Calculated properties

When rhombohedral Au3 Bi2 Rb3 (space group R-3m) is calculated with r2SCAN+rVV10, the density-of-states mass of conduction electrons is 0.37 m_e, the CB effective density of states at room temperature is 5.6e+18 cm^-3, the E_CB2 − E_CB1 is 0.75 eV, the hole effective mass is 0.49 m_e, the density-of-states mass md* for holes is 2.7 m_e and the Nv at room temperature is 1.1e+20 cm^-3. When tetragonal ordered NaLiSe0.5S0.5 (space group P4mm) is calculated with r²SCAN, the density-of-states mass of conduction electrons is 0.31 m_e, the CB effective density of states at room temperature is 4.3e+18 cm^-3, the E_CB2 − E_CB1 is 0.60 eV, the hole effective mass is 1.0 m_e, the density-of-states mass md* for holes is 5.3 m_e and the Nv at room temperature is 3.1e+20 cm^-3. We ran r2SCAN+U on tetragonal Ga1 Ni1 O4 Rh1 (space group P4122) and found that its density-of-states mass of conduction electrons is 0.88 m_e, its CB effective density of states at room temperature is 2.1e+19 cm^-3, its energy difference from the first conduction band to the next with the same spin is 0.07 eV, its hole effective mass is 2.6 m_e, its density-of-states mass md* for holes is 2.5 m_e and its Nv at room temperature is 9.6e+19 cm^-3. When bixbyite gallium(III) oxide is calculated with r²SCAN, the density-of-states mass of conduction electrons is 0.26 m_e, the CB effective density of states at room temperature is 3.3e+18 cm^-3, the E_CB2 − E_CB1 is 3.92 eV, the hole effective mass is 3.1 m_e, the density-of-states mass md* for holes is 13 m_e and the Nv at room temperature is 1.2e+21 cm^-3. When orthorhombic H3 K1 Mg1 N2 (space group Pnma) is calculated with r²SCAN, the density-of-states mass of conduction electrons is 0.43 m_e, the CB effective density of states at room temperature is 7e+18 cm^-3, the E_CB2 − E_CB1 is 1.18 eV, the hole effective mass is 1.9 m_e, the density-of-states mass md* for holes is 5.8 m_e and the Nv at room temperature is 3.5e+20 cm^-3. When trigonal Al4 O9 V2 (space group P-3c1) is calculated with r2SCAN+U, the density-of-states mass of conduction electrons is 6.2 m_e, the CB effective density of states at room temperature is 3.9e+20 cm^-3, the energy difference from the first conduction band to the next with the same spin is 0.00 eV, the hole effective mass is 5.4 m_e, the density-of-states mass md* for holes is 6.9 m_e and the Nv at room temperature is 4.5e+20 cm^-3. When Sr2SeF2 (space group I4/mmm) is calculated with r²SCAN, the density-of-states mass of conduction electrons is 0.66 m_e, the CB effective density of states at room temperature is 1.3e+19 cm^-3, the E_CB2 − E_CB1 is 0.47 eV, the hole effective mass is 0.92 m_e, the density-of-states mass md* for holes is 7.7 m_e and the Nv at room temperature is 5.4e+20 cm^-3. When hexagonal Ca1 Na1 Sb1 (space group P-62m) is calculated with r2SCAN+rVV10, the density-of-states mass of conduction electrons is 0.61 m_e, the CB effective density of states at room temperature is 1.2e+19 cm^-3, the E_CB2 − E_CB1 is 0.00 eV, the hole effective mass is 0.54 m_e, the density-of-states mass md* for holes is 0.83 m_e and the Nv at room temperature is 1.9e+19 cm^-3. When Sr6PN2F3 (space group C2/m) is calculated with r²SCAN, the density-of-states mass of conduction electrons is 0.39 m_e, the CB effective density of states at room temperature is 6.1e+18 cm^-3, the E_CB2 − E_CB1 is 1.59 eV, the hole effective mass is 5.8 m_e, the density-of-states mass md* for holes is 5.2 m_e and the Nv at room temperature is 3e+20 cm^-3. When cubic ordered Ba0.125Sr0.875TiO3 (space group Pm-3m) is calculated with r²SCAN, the density-of-states mass of conduction electrons is 2.4 m_e, the CB effective density of states at room temperature is 9.1e+19 cm^-3, the E_CB2 − E_CB1 is 0.00 eV, the hole effective mass is 1.9 m_e, the density-of-states mass md* for holes is 5.4 m_e and the Nv at room temperature is 3.2e+20 cm^-3. We ran r²SCAN on KBaPuO4 (space group I4mm) and found that its density-of-states mass of conduction electrons is 13 m_e, its CB effective density of states at room temperature is 1.2e+21 cm^-3, its energy difference from the first conduction band to the next with the same spin is 0.18 eV, its hole effective mass is 4.2 m_e, its density-of-states mass md* for holes is 5.3 m_e and its Nv at room temperature is 3e+20 cm^-3. We ran r²SCAN on orthorhombic B2 Cs1 O6 Pa1 (space group Pmn21) and found that its density-of-states mass of conduction electrons is 23 m_e, its CB effective density of states at room temperature is 2.7e+21 cm^-3, its E_CB2 − E_CB1 is 0.00 eV, its hole effective mass is 1.7 m_e, its density-of-states mass md* for holes is 3.4 m_e and its Nv at room temperature is 1.6e+20 cm^-3.